Simulation summary

[DFT-r2SCAN] CrSn₁₅O₃₂ [No. 69], (011) facet (remark: may be polar): surface energy σ = 1.43 J m-2
[r²SCAN+rVV10] ordered CdSe₁.₅S₀.₅ [No. 6], (111) facet: surface energy σ = 0.49 J m-2
[MEAM (force field)] MnFe₂Ni₃ [No. 38], (110) facet, t_film = 4.9 Å: surface energy σ = 2.10 J m-2
[DFT-r2SCAN] GdNiSb₂ [No. 129], (101) facet, outermost layer Sb, subsurface NiSb: surface energy σ = 0.80 J m-2
[DFT-r2SCAN] Mg₂ZnO₃ [No. 71], (130) facet: surface energy σ = 0.99 J m-2
[DFT-r2SCAN] KAg₉Al₂ [No. 141], (001) facet: surface energy σ = 0.80 J m-2
[DFT-HSE06] Sr₂PdZn [No. 160], (11-20) facet, t_film = 4.4 Å (remark: doubtful: it includes the strain energy of another functional's geometry): surface energy σ = 0.52 J m-2
[DFT-r2SCAN] Nb₂GeSiSb₂ [No. 115], (001) facet, outermost layer Sb, subsurface Nb: surface energy σ = 0.91 J m-2
[DFT-r2SCAN] CsK2YNb2O8 [P3m1], (0001) surface: surface energy σ = 0.34 J m-2
[r²SCAN+SOC] CaIr₂B₂ [No. 70], (010) facet, t_film = 9.2 Å: surface energy σ = 2.01 J m-2
[DFT-r2SCAN] Fe₇PtN₂ [No. 225], (100) facet: surface energy σ = 1.87 J m-2
[r²SCAN+rVV10] V₃Tc₃MnRu [No. 99], (110) facet: surface energy σ = 3.26 J m-2
[rev-vdW-DF2] Ta₂Al [No. 141], (001) facet, t_film = 6.5 Å (remark: doubtful: it includes the strain energy of another functional's geometry): surface energy σ = 2.29 J m-2
[r²SCAN+rVV10] Hg2I3Br [Cm], (10-1) surface: surface energy σ = 0.23 J m-2
[DFT-r2SCAN] LaZnSbO [P4/nmm], (102) surface: surface energy σ = 0.54 J m-2
[DFT-r2SCAN] ScNi₆Zn₆ [No. 71], (010) facet, treated as non-magnetic: surface energy σ = 1.52 J m-2